Computed values

Within DFT-LDA, Ag1 Cu1 O1 (#63) is found to have a cell volume V of 150.1 Å³ and a number of atoms in the cell of 12.
Within PET-OMat-S (machine-learned potential), Hf1 P3 Y2 (#139) is found to have a cell volume V (12 atoms) of 250.7 Å³.
B2 W0.5Mo0.5 (#221) was studied in DFT (PBEsol), where its cell volume V (2 atoms) equals 31.04 Å³.
As5 In6 P1 (#8) was studied in GFN1-xTB (tight binding), where its cell volume V equals 667.7 Å³, its number of atoms in the cell equals 24 and its volume per atom equals 27.82 Å³.
Within r2SCAN+rVV10, Hf1 Mn1 Pd1 (#107) (remark: not the ground state) is found to have a cell volume V of 100.2 Å³ and a number of atoms in the cell of 6.
K1 O2 Sc1 (#166) was studied in r2SCAN meta-GGA, where its cell volume V (hexagonal axes) equals 163.8 Å³ and its number of formula units Z equals 3.
As2 Hf1 Zr1 (#187) was studied in r2SCAN meta-GGA, where its cell volume V equals 161.0 Å³ and its number of formula units Z equals 2.
Cl6 Pu1 Sc1 (#12) was studied in r2SCAN+rVV10, where its cell volume V (16 atoms) equals 435.8 Å³ and its volume per atom equals 27.24 Å³.
Within DFT (PBE), V4FeSiC2 (I4/mcm) is found to have a cell volume V (Z = 4) of 337.9 Å³.
Within r2SCAN+rVV10, Cs1 Sm1 Te3 Zn1 (#63) is found to have a cell volume V (24 atoms) of 873.4 Å³ and a volume per atom of 36.39 Å³.
Rh1 Zn7 (#225) was studied in MS2, where its cell volume V equals 431.4 Å³ and its number of formula units Z equals 4.
β-LiPb (#221) was studied in DFT (PBE), where its cell volume V (Z = 1) equals 45.29 Å³.